Calculated properties

Task: estimate the r²SCAN result for CuAuAl2Se4 in I-42m.
Answer: root mean square atomic displacement (Cu, ∥ c, 298 K) 0.157 Å, rms vibrational amplitude of copper in a direction perpendicular to c at 298 K 0.189 Å, root mean square atomic displacement (Au, ∥ c, 298 K) 0.372 Å, rms vibrational amplitude of gold in a direction perpendicular to c at 298 K 0.272 Å, root mean square atomic displacement (Al, ∥ c, 298 K) 0.114 Å and rms vibrational amplitude of aluminum in a direction perpendicular to c at 298 K 0.110 Å

Q: What does r²SCAN give for C5A3 (Ca5Al6O14)?
A: The O rms displacement from equilibrium along a, ⟨u_a²⟩^(1/2), at 298 K is 0.090 Å, the b-axis RMS displacement of O at 298 K is 0.092 Å and the root mean square atomic displacement (O, ∥ c, 298 K) is 0.080 Å.

Task: estimate the r²SCAN result for orthorhombic BaNi2Ge in Pmmn.
Answer: Ba rms displacement from equilibrium along a, ⟨u_a²⟩^(1/2), at 298 K 0.120 Å, b-axis RMS displacement of Ba at 298 K 0.127 Å, root mean square atomic displacement (Ba, ∥ c, 298 K) 0.109 Å, Ni rms displacement from equilibrium along a, ⟨u_a²⟩^(1/2), at 298 K 0.083 Å, b-axis RMS displacement of Ni at 298 K 0.088 Å and root mean square atomic displacement (Ni, ∥ c, 298 K) 0.117 Å

Task: estimate the r²SCAN+U result for MgCoO2 in P21/m.
Answer: O rms displacement from equilibrium along a, ⟨u_a²⟩^(1/2), at 298 K 0.068 Å, b-axis RMS displacement of O at 298 K 0.068 Å and root mean square atomic displacement (O, ∥ c, 298 K) 0.068 Å

Task: estimate the r²SCAN+U result for hexagonal Ba2FeNbO6 in P63/mmc.
Answer: root mean square atomic displacement (O, ∥ c, 298 K) 0.085 Å and rms vibrational amplitude of oxygen in a direction perpendicular to c at 298 K 0.087 Å

Q: What does r²SCAN give for tetragonal SrRuO4 in I41/amd?
A: The rms vibrational amplitude of strontium in a direction perpendicular to c at 298 K is 0.112 Å, the rms vibrational amplitude of ruthenium in a direction perpendicular to c at 298 K is 0.108 Å and the rms vibrational amplitude of oxygen in a direction perpendicular to c at 298 K is 0.150 Å.

Q: What does r²SCAN give for rhombohedral CeB2C in R-3m?
A: The root mean square atomic displacement (Ce, ∥ c, 298 K) is 0.057 Å, the rms vibrational amplitude of cerium in a direction perpendicular to c at 298 K is 0.061 Å, the root mean square atomic displacement (B, ∥ c, 298 K) is 0.083 Å, the rms vibrational amplitude of boron in a direction perpendicular to c at 298 K is 0.061 Å, the root mean square atomic displacement (C, ∥ c, 298 K) is 0.075 Å and the rms vibrational amplitude of carbon in a direction perpendicular to c at 298 K is 0.065 Å.

Task: estimate the r²SCAN result for rhombohedral Sr3Gd4O9 in R3.
Answer: root mean square atomic displacement (Sr, ∥ c, 298 K) 0.105 Å, rms vibrational amplitude of strontium in a direction perpendicular to c at 298 K 0.089 Å, root mean square atomic displacement (Gd, ∥ c, 298 K) 0.072 Å, rms vibrational amplitude of gadolinium in a direction perpendicular to c at 298 K 0.072 Å, root mean square atomic displacement (O, ∥ c, 298 K) 0.107 Å and rms vibrational amplitude of oxygen in a direction perpendicular to c at 298 K 0.100 Å

Q: What does r²SCAN give for triclinic NaZnHP2O7 in P-1?
A: The H rms displacement from equilibrium along a, ⟨u_a²⟩^(1/2), at 298 K is 0.153 Å, the b-axis RMS displacement of H at 298 K is 0.138 Å, the root mean square atomic displacement (H, ∥ c, 298 K) is 0.136 Å, the P rms displacement from equilibrium along a, ⟨u_a²⟩^(1/2), at 298 K is 0.074 Å, the b-axis RMS displacement of P at 298 K is 0.073 Å and the root mean square atomic displacement (P, ∥ c, 298 K) is 0.080 Å.

Q: What does r²SCAN+rVV10 give for orthorhombic BaAg2Se2 in Pnma?
A: The Se rms displacement from equilibrium along a, ⟨u_a²⟩^(1/2), at 298 K is 0.132 Å, the b-axis RMS displacement of Se at 298 K is 0.124 Å and the root mean square atomic displacement (Se, ∥ c, 298 K) is 0.109 Å.

Task: estimate the r²SCAN+U result for CsCrP2O7 in P21/c.
Answer: P rms displacement from equilibrium along a, ⟨u_a²⟩^(1/2), at 298 K 0.067 Å, b-axis RMS displacement of P at 298 K 0.068 Å, root mean square atomic displacement (P, ∥ c, 298 K) 0.065 Å, O rms displacement from equilibrium along a, ⟨u_a²⟩^(1/2), at 298 K 0.095 Å, b-axis RMS displacement of O at 298 K 0.095 Å and root mean square atomic displacement (O, ∥ c, 298 K) 0.097 Å

Task: estimate the r²SCAN+U result for orthorhombic Cr2SiO4 in Fddd.
Answer: Cr rms displacement from equilibrium along a, ⟨u_a²⟩^(1/2), at 298 K 0.068 Å, b-axis RMS displacement of Cr at 298 K 0.098 Å, root mean square atomic displacement (Cr, ∥ c, 298 K) 0.065 Å, Si rms displacement from equilibrium along a, ⟨u_a²⟩^(1/2), at 298 K 0.055 Å, b-axis RMS displacement of Si at 298 K 0.071 Å and root mean square atomic displacement (Si, ∥ c, 298 K) 0.059 Å

Task: estimate the r²SCAN result for orthorhombic Na3VOS3 in Cmc21.
Answer: O rms displacement from equilibrium along a, ⟨u_a²⟩^(1/2), at 298 K 0.124 Å, b-axis RMS displacement of O at 298 K 0.135 Å, root mean square atomic displacement (O, ∥ c, 298 K) 0.111 Å, S rms displacement from equilibrium along a, ⟨u_a²⟩^(1/2), at 298 K 0.129 Å, b-axis RMS displacement of S at 298 K 0.135 Å and root mean square atomic displacement (S, ∥ c, 298 K) 0.142 Å

Q: What does r²SCAN+rVV10 give for IrAsS4 in C2/m?
A: The S rms displacement from equilibrium along a, ⟨u_a²⟩^(1/2), at 298 K is 0.085 Å, the b-axis RMS displacement of S at 298 K is 0.073 Å and the root mean square atomic displacement (S, ∥ c, 298 K) is 0.074 Å.

Q: What does r²SCAN+U give for monoclinic AgFe(SeO4)2 in C2/m?
A: The Ag rms displacement from equilibrium along a, ⟨u_a²⟩^(1/2), at 298 K is 0.153 Å, the b-axis RMS displacement of Ag at 298 K is 0.208 Å, the root mean square atomic displacement (Ag, ∥ c, 298 K) is 0.111 Å, the b-axis RMS displacement of Fe at 298 K is 0.084 Å and the root mean square atomic displacement (Fe, ∥ c, 298 K) is 0.101 Å.

Q: What does r²SCAN give for tetragonal LaHO in P4/nmm?
A: The root mean square atomic displacement (La, ∥ c, 298 K) is 0.069 Å, the rms vibrational amplitude of lanthanum in a direction perpendicular to c at 298 K is 0.068 Å, the root mean square atomic displacement (O, ∥ c, 298 K) is 0.088 Å, the rms vibrational amplitude of oxygen in a direction perpendicular to c at 298 K is 0.084 Å, the root mean square atomic displacement (H, ∥ c, 298 K) is 0.147 Å and the rms vibrational amplitude of hydrogen in a direction perpendicular to c at 298 K is 0.152 Å.